DFT results

Compound & Symmetry & Method & Remark & Result \\
\hline
Ba$_{2}$SrAl$_{2}$As$_{4}$ & C2/m, monoclinic & r2SCAN + spin-orbit coupling & The undoped crystal's own electrons and holes change the coefficient by 10 μV/K or more up to 10¹⁸ per cm³ at 600 K and up to 10¹⁹ at 900 K, and the second set's often at heavier doping and lower temperature too. Those values, of which some even have their sign reversed, hang on the gap, and on giving electrons and holes the same relaxation time. r2SCAN usually makes a gap too narrow. HSE06 gives these bands a gap of 0.76 eV & ratio of electrical conductivity to relaxation time along the highest-conductivity axis at room temperature without doping 0.00014 ×10¹⁸ per Ω m s; ratio of electrical conductivity to relaxation time along the highest-conductivity axis at 600 K without doping 0.071 ×10¹⁸ per Ω m s; ratio of electrical conductivity to relaxation time along the highest-conductivity axis at 900 K without doping 0.77 ×10¹⁸ per Ω m s; relaxation-time-normalized conductivity at room temperature (undoped, second-highest principal value) 7.5e-05 ×10¹⁸ per Ω m s; relaxation-time-normalized conductivity at 600 K (undoped, second-highest principal value) 0.032 ×10¹⁸ per Ω m s; relaxation-time-normalized conductivity at 900 K (undoped, second-highest principal value) 0.28 ×10¹⁸ per Ω m s \\
SrCuScSe$_{3}$ & P2$_{1}$/m, monoclinic & r2SCAN + spin-orbit coupling & The undoped crystal's own electrons and holes change the coefficient by 10 μV/K or more up to 10¹⁸ per cm³ at 600 K and up to 10¹⁹ at 900 K, and the second set's often at heavier doping and lower temperature too. Those values, of which some even have their sign reversed, hang on the gap, and on giving electrons and holes the same relaxation time. r2SCAN usually makes a gap too narrow. HSE06 gives these bands a gap of 1.27 eV & σ/τ (no doping, third principal direction, T = 300 K) 2e-06 ×10¹⁸ per Ω m s; σ/τ (no doping, third principal direction, T = 600 K) 0.0014 ×10¹⁸ per Ω m s; σ/τ (no doping, third principal direction, T = 900 K) 0.015 ×10¹⁸ per Ω m s \\
Hg2GeSiP4 & I-4 & r2SCAN + spin-orbit coupling & The undoped crystal's own electrons and holes change the coefficient by 10 μV/K or more up to 10¹⁸ per cm³ at 900 K, and the second set's often at heavier doping and lower temperature too. Those values hang on the gap, and on giving electrons and holes the same relaxation time. r2SCAN usually makes a gap too narrow. HSE06 gives these bands a gap of 1.43 eV & electrical conductivity per relaxation time σ/τ of the undoped material at 600 K 0.00023 ×10¹⁸ per Ω m s; electrical conductivity per relaxation time σ/τ of the undoped material at 900 K 0.013 ×10¹⁸ per Ω m s \\
BiScS$_{3}$ & P2$_{1}$/m, monoclinic & r2SCAN + spin-orbit coupling & The undoped crystal's own electrons and holes change the coefficient by 10 μV/K or more up to 10¹⁸ per cm³ at 900 K, and the second set's often at heavier doping and lower temperature too. Those values hang on the gap, and on giving electrons and holes the same relaxation time. r2SCAN usually makes a gap too narrow. HSE06 gives these bands a gap of 1.39 eV & electrical conductivity per relaxation time σ/τ of the undoped material at 600 K 0.00029 ×10¹⁸ per Ω m s; electrical conductivity per relaxation time σ/τ of the undoped material at 900 K 0.014 ×10¹⁸ per Ω m s \\
marcasite-type RuAs$_{2}$ & - & r2SCAN + spin-orbit coupling & The undoped crystal's own electrons and holes change the coefficient by 10 μV/K or more up to 10¹⁸ per cm³ at 600 K and up to 10²⁰ at 900 K, and the second set's often at heavier doping and lower temperature too. Those values hang on the gap, and on giving electrons and holes the same relaxation time. r2SCAN usually makes a gap too narrow. HSE06 gives these bands a gap of 0.97 eV & electrical conductivity per relaxation time σ/τ of the undoped material at room temperature 5e-05 ×10¹⁸ per Ω m s; electrical conductivity per relaxation time σ/τ of the undoped material at 600 K 0.045 ×10¹⁸ per Ω m s; electrical conductivity per relaxation time σ/τ of the undoped material at 900 K 0.59 ×10¹⁸ per Ω m s \\
Cu$_{2}$CdSiSe$_{4}$ & I$\bar{4}$2m, tetragonal & r2SCAN + spin-orbit coupling & The undoped crystal's own electrons and holes change the coefficient by 10 μV/K or more up to 10¹⁹ per cm³ at 900 K, and the second set's often at heavier doping and lower temperature too. Those values hang on the gap, and on giving electrons and holes the same relaxation time. r2SCAN usually makes a gap too narrow. HSE06 gives these bands a gap of 1.45 eV & electrical conductivity per relaxation time σ/τ of the undoped material at 600 K 0.0051 ×10¹⁸ per Ω m s; electrical conductivity per relaxation time σ/τ of the undoped material at 900 K 0.10 ×10¹⁸ per Ω m s \\
BaRh$_{2}$Si$_{9}$ & C2/c, monoclinic & r2SCAN + spin-orbit coupling & The undoped crystal's own electrons and holes change the coefficient by 10 μV/K or more up to 10¹⁹ per cm³ at 300 K, up to 10²⁰ at 600 K and up to 10²⁰ at 900 K, and the second set's often at heavier doping and lower temperature too. Those values hang on the gap, and on giving electrons and holes the same relaxation time. HSE06 gives these bands a gap of 0.33 eV & σ/τ (no doping, third principal direction, T = 300 K) 0.088 ×10¹⁸ per Ω m s; σ/τ (no doping, third principal direction, T = 600 K) 0.95 ×10¹⁸ per Ω m s; σ/τ (no doping, third principal direction, T = 900 K) 2.9 ×10¹⁸ per Ω m s \\
AuSb2S2 & P21/m & r2SCAN + spin-orbit coupling & The undoped crystal's own electrons and holes change the coefficient by 10 μV/K or more up to 10²¹ per cm³ at 300 K, up to 10²¹ at 600 K and up to 10²¹ at 900 K, and the second set's often at heavier doping and lower temperature too. Those values hang on the overlap, and on giving electrons and holes the same relaxation time. r2SCAN can close a real gap. HSE06 gives these bands no gap & σ/τ (no doping, third principal direction, T = 300 K) 8.3 ×10¹⁸ per Ω m s; σ/τ (no doping, third principal direction, T = 600 K) 8.4 ×10¹⁸ per Ω m s; σ/τ (no doping, third principal direction, T = 900 K) 8.9 ×10¹⁸ per Ω m s \\
LaTe$_{3}$ & Cmcm, orthorhombic & r2SCAN + spin-orbit coupling & The undoped crystal's own electrons and holes change the coefficient by 10 μV/K or more up to 10²¹ per cm³ at 300 K, up to 10²¹ at 600 K and up to 10²¹ at 900 K, and the second set's often at heavier doping and lower temperature too. Those values, of which some even have their sign reversed, hang on the overlap, and on giving electrons and holes the same relaxation time. r2SCAN can close a real gap. HSE06 gives these bands no gap & undoped electrical conductivity over relaxation time along the a axis at room temperature 990 ×10¹⁸ per Ω m s; undoped electrical conductivity over relaxation time along the a axis at 600 K 990 ×10¹⁸ per Ω m s; undoped electrical conductivity over relaxation time along the a axis at 900 K 990 ×10¹⁸ per Ω m s; relaxation-time-normalized electrical conductivity of the undoped crystal parallel to the b axis at room temperature 3.5 ×10¹⁸ per Ω m s; relaxation-time-normalized electrical conductivity of the undoped crystal parallel to the b axis at 600 K 3.7 ×10¹⁸ per Ω m s; relaxation-time-normalized electrical conductivity of the undoped crystal parallel to the b axis at 900 K 4.3 ×10¹⁸ per Ω m s \\
AgCu$_{2}$SbSe$_{4}$ & I$\bar{4}$2m, tetragonal & r2SCAN + spin-orbit coupling & The undoped crystal's own electrons and holes change the coefficient by 10 μV/K or more up to 10²⁰ per cm³ at 300 K, up to 10²⁰ at 600 K and up to 10²¹ at 900 K, and the second set's often at heavier doping and lower temperature too. Those values, of which some even have their sign reversed, hang on the overlap, and on giving electrons and holes the same relaxation time. r2SCAN can close a real gap & electrical conductivity per relaxation time σ/τ of the undoped material at room temperature 3.9 ×10¹⁸ per Ω m s; electrical conductivity per relaxation time σ/τ of the undoped material at 600 K 7.6 ×10¹⁸ per Ω m s; electrical conductivity per relaxation time σ/τ of the undoped material at 900 K 13 ×10¹⁸ per Ω m s \\
Ag2SiSe3 & Cc & r2SCAN + spin-orbit coupling & - & ratio of electrical conductivity to relaxation time along the highest-conductivity axis at 900 K without doping 0.0013 ×10¹⁸ per Ω m s; relaxation-time-normalized conductivity at 900 K (undoped, second-highest principal value) 0.0010 ×10¹⁸ per Ω m s; σ/τ (no doping, third principal direction, T = 900 K) 0.00088 ×10¹⁸ per Ω m s \\
Ta2NiSe7 & C2/m & r2SCAN + spin-orbit coupling & The undoped crystal's own electrons and holes change the coefficient by 10 μV/K or more up to 10²⁰ per cm³ at 300 K, up to 10²¹ at 600 K and up to 10²¹ at 900 K, and the second set's often at heavier doping and lower temperature too. Those values, of which some even have their sign reversed, hang on the overlap, and on giving electrons and holes the same relaxation time. r2SCAN can close a real gap. HSE06 gives these bands no gap & σ/τ (no doping, third principal direction, T = 300 K) 7.4 ×10¹⁸ per Ω m s; σ/τ (no doping, third principal direction, T = 600 K) 6.6 ×10¹⁸ per Ω m s; σ/τ (no doping, third principal direction, T = 900 K) 6.2 ×10¹⁸ per Ω m s \\
Ge$_{3}$As$_{2}$Se$_{6}$ & R$\bar{3}$m, rhombohedral & HSE06 + spin-orbit coupling & - & electrical conductivity per relaxation time σ/τ of the undoped material at room temperature 0.00025 ×10¹⁸ per Ω m s; electrical conductivity per relaxation time σ/τ of the undoped material at 600 K 0.076 ×10¹⁸ per Ω m s; electrical conductivity per relaxation time σ/τ of the undoped material at 900 K 0.62 ×10¹⁸ per Ω m s \\
wurtzite InSb & - & r2SCAN + spin-orbit coupling & The undoped crystal's own electrons and holes change the coefficient by 10 μV/K or more up to 10¹⁹ per cm³ at 300 K, up to 10¹⁹ at 600 K and up to 10¹⁹ at 900 K, and the second set's often at heavier doping and lower temperature too. Those values, of which some even have their sign reversed, hang on the gap, and on giving electrons and holes the same relaxation time. r2SCAN can close a real gap. HSE06 gives these bands a gap of 0.12 eV & electrical conductivity per relaxation time σ/τ of the undoped material at room temperature 0.31 ×10¹⁸ per Ω m s; electrical conductivity per relaxation time σ/τ of the undoped material at 600 K 0.89 ×10¹⁸ per Ω m s; electrical conductivity per relaxation time σ/τ of the undoped material at 900 K 1.7 ×10¹⁸ per Ω m s \\
Sb$_{2}$Se$_{2}$S & R$\bar{3}$m, rhombohedral & r2SCAN + spin-orbit coupling & The undoped crystal's own electrons and holes change the coefficient by 10 μV/K or more up to 10¹⁸ per cm³ at 300 K, up to 10¹⁹ at 600 K and up to 10²⁰ at 900 K, and the second set's often at heavier doping and lower temperature too. Those values hang on the gap, and on giving electrons and holes the same relaxation time. r2SCAN usually makes a gap too narrow. HSE06 gives these bands a gap of 0.18 eV & electrical conductivity per relaxation time σ/τ of the undoped material at room temperature 0.14 ×10¹⁸ per Ω m s; electrical conductivity per relaxation time σ/τ of the undoped material at 600 K 0.64 ×10¹⁸ per Ω m s \\
BaAuSb & P6$_{3}$/mmc, hexagonal & r2SCAN + spin-orbit coupling & The undoped crystal's own electrons and holes change the coefficient by 10 μV/K or more up to 10²⁰ per cm³ at 300 K, up to 10²⁰ at 600 K and up to 10²⁰ at 900 K, and the second set's often at heavier doping and lower temperature too. Those values, of which some even have their sign reversed, hang on the overlap, and on giving electrons and holes the same relaxation time. r2SCAN can close a real gap & electrical conductivity per relaxation time σ/τ of the undoped material at room temperature 15 ×10¹⁸ per Ω m s; electrical conductivity per relaxation time σ/τ of the undoped material at 600 K 18 ×10¹⁸ per Ω m s; electrical conductivity per relaxation time σ/τ of the undoped material at 900 K 22 ×10¹⁸ per Ω m s \\